Calculated properties

1. Rh2S3 (rhodium sulfide) [Pbcn], negative charge carriers (e⁻): r2SCAN + spin-orbit coupling (remark: The undoped crystal's own electrons and holes change the coefficient by 10 μV/K or more up to 10¹⁹ per cm³ at 600 K and up to 10²⁰ at 900 K, and the second set's often at heavier doping and lower temperature too. Those values, of which some even have their sign reversed, hang on the gap, and on giving electrons and holes the same relaxation time. r2SCAN usually makes a gap too narrow) Seebeck coefficient S at T = 900 K and doping concentration 1e+19 cm⁻³ -84 uV/K, Seebeck coefficient S at T = 900 K and doping concentration 1e+20 cm⁻³ -355 uV/K, Seebeck coefficient S at T = 900 K and doping concentration 1e+21 cm⁻³ -213 uV/K
2. orthorhombic PdS2 [Pbca], electrons: r2SCAN + spin-orbit coupling (remark: The undoped crystal's own electrons and holes change the coefficient by 10 μV/K or more up to 10¹⁹ per cm³ at 300 K, up to 10²⁰ at 600 K and up to 10²⁰ at 900 K, and the second set's often at heavier doping and lower temperature too. Those values hang on the gap, and on giving electrons and holes the same relaxation time. r2SCAN usually makes a gap too narrow. HSE06 gives these bands a gap of 0.86 eV) Seebeck coefficient S at T = 900 K and doping concentration 1e+18 cm⁻³ -22 uV/K, Seebeck coefficient S at T = 900 K and doping concentration 1e+19 cm⁻³ -29 uV/K, Seebeck coefficient S at T = 900 K and doping concentration 1e+20 cm⁻³ -94 uV/K, Seebeck coefficient S at T = 900 K and doping concentration 1e+21 cm⁻³ -145 uV/K
3. Y2RhSbO7 [Imma], negative charge carriers (e⁻): HSE06 + spin-orbit coupling Seebeck coefficient S at T = 900 K and doping concentration 1e+18 cm⁻³ -620 uV/K, Seebeck coefficient S at T = 900 K and doping concentration 1e+19 cm⁻³ -422 uV/K, Seebeck coefficient S at T = 900 K and doping concentration 1e+20 cm⁻³ -236 uV/K, Seebeck coefficient S at T = 900 K and doping concentration 1e+21 cm⁻³ -104 uV/K
4. Ba2Mg2Sb3 (barium magnesium antimonide) [C2/m], negative charge carriers (e⁻): HSE06 + spin-orbit coupling Seebeck coefficient S at T = 900 K and doping concentration 1e+18 cm⁻³ -81 uV/K, Seebeck coefficient S at T = 900 K and doping concentration 1e+19 cm⁻³ -363 uV/K, Seebeck coefficient S at T = 900 K and doping concentration 1e+20 cm⁻³ -210 uV/K, Seebeck coefficient S at T = 900 K and doping concentration 1e+21 cm⁻³ -58 uV/K
5. NaCl-type LuBi, negative charge carriers (e⁻): r2SCAN + spin-orbit coupling (remark: The undoped crystal's own electrons and holes change the coefficient by 10 μV/K or more up to 10²¹ per cm³ at 300 K, up to 10²¹ at 600 K and up to 10²¹ at 900 K, and the second set's often at heavier doping and lower temperature too. Those values hang on the overlap, and on giving electrons and holes the same relaxation time. r2SCAN can close a real gap. HSE06 gives these bands no gap) Seebeck coefficient S at T = 900 K and doping concentration 1e+18 cm⁻³ -18 uV/K, Seebeck coefficient S at T = 900 K and doping concentration 1e+19 cm⁻³ -18 uV/K, Seebeck coefficient S at T = 900 K and doping concentration 1e+20 cm⁻³ -19 uV/K, Seebeck coefficient S at T = 900 K and doping concentration 1e+21 cm⁻³ -24 uV/K
6. B1 CaPo, free holes: HSE06 + spin-orbit coupling Seebeck coefficient S at T = 900 K and doping concentration 1e+18 cm⁻³ 543 uV/K, Seebeck coefficient S at T = 900 K and doping concentration 1e+19 cm⁻³ 348 uV/K, Seebeck coefficient S at T = 900 K and doping concentration 1e+20 cm⁻³ 166 uV/K
7. Y2ZnPtO6 [P21/c], holes: HSE06 + spin-orbit coupling Seebeck coefficient S at T = 900 K and doping concentration 1e+18 cm⁻³ 757 uV/K, Seebeck coefficient S at T = 900 K and doping concentration 1e+19 cm⁻³ 559 uV/K, Seebeck coefficient S at T = 900 K and doping concentration 1e+20 cm⁻³ 361 uV/K, Seebeck coefficient S at T = 900 K and doping concentration 1e+21 cm⁻³ 168 uV/K
8. PtSeS [P3m1], free holes: r2SCAN + spin-orbit coupling (remark: The undoped crystal's own electrons and holes change the coefficient by 10 μV/K or more up to 10¹⁸ per cm³ at 300 K, up to 10¹⁹ at 600 K and up to 10²⁰ at 900 K, and the second set's often at heavier doping and lower temperature too. Those values, of which some even have their sign reversed, hang on the gap, and on giving electrons and holes the same relaxation time. r2SCAN usually makes a gap too narrow. HSE06 gives these bands a gap of 0.58 eV) Seebeck coefficient S at T = 900 K and doping concentration 1e+18 cm⁻³ -108 uV/K, Seebeck coefficient S at T = 900 K and doping concentration 1e+19 cm⁻³ -71 uV/K, Seebeck coefficient S at T = 900 K and doping concentration 1e+20 cm⁻³ 172 uV/K, Seebeck coefficient S at T = 900 K and doping concentration 1e+21 cm⁻³ 124 uV/K
9. SiTe [Cm], free holes: HSE06 + spin-orbit coupling Seebeck coefficient S at T = 900 K and doping concentration 1e+18 cm⁻³ 305 uV/K, Seebeck coefficient S at T = 900 K and doping concentration 1e+19 cm⁻³ 480 uV/K, Seebeck coefficient S at T = 900 K and doping concentration 1e+20 cm⁻³ 292 uV/K, Seebeck coefficient S at T = 900 K and doping concentration 1e+21 cm⁻³ 116 uV/K
10. LaTiGe3 (lanthanum titanium germanide) [P6_3/mmc], free holes: r2SCAN + spin-orbit coupling (remark: The undoped crystal's own electrons and holes change the coefficient by 10 μV/K or more up to 10²¹ per cm³ at 300 K, up to 10²¹ at 600 K and up to 10²¹ at 900 K, and the second set's often at heavier doping and lower temperature too. Those values, of which some even have their sign reversed, hang on the overlap, and on giving electrons and holes the same relaxation time. HSE06 gives these bands no gap) Seebeck coefficient S at T = 900 K and doping concentration 1e+18 cm⁻³ -14 uV/K, Seebeck coefficient S at T = 900 K and doping concentration 1e+19 cm⁻³ -13 uV/K, Seebeck coefficient S at T = 900 K and doping concentration 1e+20 cm⁻³ -13 uV/K, Seebeck coefficient S at T = 900 K and doping concentration 1e+21 cm⁻³ -7 uV/K
11. LuPt2B (lutetium platinum boride) [P6_222], negative charge carriers (e⁻): r2SCAN + spin-orbit coupling (remark: The undoped crystal's own electrons and holes change the coefficient by 10 μV/K or more up to 10²⁰ per cm³ at 300 K, up to 10²¹ at 600 K and up to 10²¹ at 900 K, and the second set's often at heavier doping and lower temperature too. Those values, of which some even have their sign reversed, hang on the overlap, and on giving electrons and holes the same relaxation time. r2SCAN can close a real gap. HSE06 gives these bands no gap) Seebeck coefficient S at T = 900 K and doping concentration 1e+18 cm⁻³ -11 uV/K, Seebeck coefficient S at T = 900 K and doping concentration 1e+19 cm⁻³ -12 uV/K, Seebeck coefficient S at T = 900 K and doping concentration 1e+20 cm⁻³ -16 uV/K, Seebeck coefficient S at T = 900 K and doping concentration 1e+21 cm⁻³ -59 uV/K
12. Sn3S4 (tin sulfide) [C2/m], negative charge carriers (e⁻): r2SCAN + spin-orbit coupling (remark: The undoped crystal's own electrons and holes change the coefficient by 10 μV/K or more up to 10¹⁸ per cm³ at 600 K and up to 10¹⁹ at 900 K, and the second set's often at heavier doping and lower temperature too. Those values hang on the gap, and on giving electrons and holes the same relaxation time. r2SCAN usually makes a gap too narrow. HSE06 gives these bands a gap of 0.73 eV) Seebeck coefficient S at T = 900 K and doping concentration 1e+18 cm⁻³ -186 uV/K, Seebeck coefficient S at T = 900 K and doping concentration 1e+19 cm⁻³ -325 uV/K, Seebeck coefficient S at T = 900 K and doping concentration 1e+20 cm⁻³ -216 uV/K, Seebeck coefficient S at T = 900 K and doping concentration 1e+21 cm⁻³ -123 uV/K
13. Na2Te2O7 [Imma], free holes: HSE06 + spin-orbit coupling Seebeck coefficient S at T = 900 K and doping concentration 1e+18 cm⁻³ 821 uV/K, Seebeck coefficient S at T = 900 K and doping concentration 1e+19 cm⁻³ 623 uV/K, Seebeck coefficient S at T = 900 K and doping concentration 1e+20 cm⁻³ 424 uV/K, Seebeck coefficient S at T = 900 K and doping concentration 1e+21 cm⁻³ 225 uV/K
14. MgS2O6F2 [P-3], free holes: r2SCAN + spin-orbit coupling (remark: The holes are so heavy that they may hop rather than move in bands, which the calculation assumes) Seebeck coefficient S at T = 900 K and doping concentration 1e+18 cm⁻³ 912 uV/K, Seebeck coefficient S at T = 900 K and doping concentration 1e+19 cm⁻³ 714 uV/K, Seebeck coefficient S at T = 900 K and doping concentration 1e+20 cm⁻³ 515 uV/K, Seebeck coefficient S at T = 900 K and doping concentration 1e+21 cm⁻³ 315 uV/K
15. MgBe2N2 (magnesium beryllium nitride) [P-3m1], negative charge carriers (e⁻): r2SCAN + spin-orbit coupling Seebeck coefficient S at T = 900 K and doping concentration 1e+18 cm⁻³ -698 uV/K, Seebeck coefficient S at T = 900 K and doping concentration 1e+19 cm⁻³ -500 uV/K, Seebeck coefficient S at T = 900 K and doping concentration 1e+20 cm⁻³ -303 uV/K, Seebeck coefficient S at T = 900 K and doping concentration 1e+21 cm⁻³ -121 uV/K
16. TaS3 (tantalum sulfide) [P2_1/m], negative charge carriers (e⁻): r2SCAN + spin-orbit coupling (remark: The undoped crystal's own electrons and holes change the coefficient by 10 μV/K or more up to 10¹⁹ per cm³ at 300 K, up to 10²⁰ at 600 K and up to 10²⁰ at 900 K, and the second set's often at heavier doping and lower temperature too. Those values hang on the gap, and on giving electrons and holes the same relaxation time. r2SCAN usually makes a gap too narrow. HSE06 gives these bands a gap of 0.49 eV) Seebeck coefficient S at T = 900 K and doping concentration 1e+18 cm⁻³ -17 uV/K, Seebeck coefficient S at T = 900 K and doping concentration 1e+19 cm⁻³ -27 uV/K, Seebeck coefficient S at T = 900 K and doping concentration 1e+20 cm⁻³ -94 uV/K, Seebeck coefficient S at T = 900 K and doping concentration 1e+21 cm⁻³ -41 uV/K